## Fe<sub>12</sub>B<sub>4</sub>As<sub>3</sub> [P4<sub>2</sub>/mmc, #131]
r2SCAN results
volume of the unit cell (38 atoms): 416.5 Å³

## BaRu<sub>2</sub>Ga<sub>5</sub> [Immm, #71]
PBEsol results
cell volume (Z = 2): 305.8 Å³

## Ti<sub>3</sub>Co<sub>2</sub>Ni<sub>3</sub> [P-62m, #189]
PET-OMat-S (machine-learned potential) results
unit-cell volume (Z = 1): 102.6 Å³

## C<sub>34</sub>H<sub>24</sub>Te<sub>2</sub> [C2/c, #15]
SCAN+rVV10 results
volume of the unit cell: 2413 Å³
number of atoms in the cell: 240
volume per atom: 10.05 Å³

## germanium disulfide [P3<sub>1</sub>21, #152]
optB88-vdW results
volume of the unit cell (Z = 3): 210.3 Å³
volume per atom: 23.36 Å³

## KSi2P3 [C2/c]
r²SCAN+rVV10 results
unit cell volume (96 atoms): 2141 Å³

## Cs<sub>3</sub>KNa<sub>2</sub>P<sub>3</sub>H<sub>3</sub> [R3, #146]
HSE06 results
volume of the unit cell (hexagonal axes, Z = 3): 1055 Å³
volume per atom: 29.31 Å³

## Y<sub>3</sub>Rh<sub>2</sub>ZnIn<sub>3</sub> [P-62m, #189]
r2SCAN results
volume of the conventional unit cell (9 atoms): 192.5 Å³
volume per atom: 21.38 Å³

## K2LiVCl6 [Fm-3m]
r²SCAN+U results
unit cell volume: 952.8 Å³
number of formula units Z: 4

## SrFe2As2 [I4/mmm]
r2SCAN results
unit-cell volume: 199.8 Å³
number of atoms in the cell: 10

## wurtzite cadmium oxide
TPSS results
volume of the conventional unit cell (4 atoms): 67.24 Å³

## CoAu2AlO4 [P2/m]
r2SCAN results
cell volume (Z = 1): 88.24 Å³

## LaAt<sub>4</sub> [P-1, #2]
r²SCAN+rVV10 results
unit cell volume (10 atoms): 459.5 Å³

## K<sub>2</sub>Ca<sub>4</sub>USi<sub>4</sub>O<sub>16</sub> [P-1, #2]
r2SCAN results
unit cell volume (Z = 1): 391.2 Å³

## Hf<sub>4</sub>RhGa<sub>3</sub> [Pmm2, #25]
r2SCAN results
cell volume V (8 atoms): 147.2 Å³

## Ta<sub>5</sub>NbC<sub>4</sub> [C2/m, #12]
r2SCAN results
cell volume (20 atoms): 257.4 Å³

## Al<sub>2</sub>Co [P4/mmm, #123]
r²SCAN+rVV10 results
conventional cell volume: 43.65 Å³
number of atoms in the cell: 3

## GaSc<sub>3</sub>N<sub>4</sub> [C2/m, #12]
PBEsol results
cell volume: 172.9 Å³
number of atoms in the cell: 16

## Ba<sub>2</sub>PbSnO<sub>6</sub> [P4/mmm, #123]
optB88-vdW+U results
unit cell volume: 155.0 Å³
number of formula units Z: 1
volume per atom: 15.50 Å³

## YRe2SiB [Cmcm]
MACE-MPA-0 (machine-learned potential) results
volume of the unit cell (20 atoms): 324.9 Å³
volume per atom: 16.25 Å³

## GaInPSb [R3m, #160]
PET-MAD-S 1.6 (machine-learned potential) results
conventional cell volume (hexagonal axes): 326.0 Å³
number of atoms in the cell: 12
volume per atom: 27.16 Å³

## tin monoxide [Pmn2<sub>1</sub>, #31]
optB86b-vdW results
cell volume (Z = 2): 73.50 Å³

## NpTcB<sub>4</sub> [Cmmm, #65]
r2SCAN results
conventional cell volume: 249.4 Å³
number of atoms in the cell: 24

## Ca<sub>3</sub>PtZn<sub>8</sub> [R-3m, #166]
r2SCAN results
conventional cell volume (hexagonal axes, 36 atoms): 648.0 Å³

## SrLaGaZrO6 [Pc]
r2SCAN results
unit cell volume: 256.4 Å³
number of formula units Z: 2

## Mg<sub>2</sub>Cd<sub>2</sub>SeTe<sub>3</sub> [Cm, #8]
PET-OMAD-S+D3(BJ) (machine-learned potential) results
cell volume (16 atoms): 493.1 Å³

## Zr2ZnB2 [No. 194]
r2SCAN results
cell volume V (Z = 2): 141.1 Å³

## GdHg<sub>6</sub>In [P6<sub>3</sub>/mmc, #194]
r2SCAN results
cell volume (Z = 2): 401.6 Å³
volume per atom: 25.10 Å³

## CeNd<sub>2</sub>Os<sub>2</sub> [Immm, #71]
PBEsol results
unit-cell volume (10 atoms): 232.4 Å³

## C8H6O4S2 [P-1]
r²SCAN+D4 results
unit cell volume (20 atoms): 219.4 Å³
volume per atom: 10.97 Å³

## SrCaF<sub>4</sub> [P4/mmm, #123]
r2SCAN results
cell volume: 88.68 Å³
number of formula units Z: 1

## spinel LiTi<sub>2</sub>O<sub>4</sub>
r²SCAN0 results
conventional cell volume (56 atoms): 594.2 Å³